DFT results

crystal; space group; functional; formation energy [eV per atom]
LiNa2BN2; I4/mmm; PET-OMAD-S (machine-learned potential); -0.43
Ba1 O8 Rh4; R-3m; r²SCAN; -1.28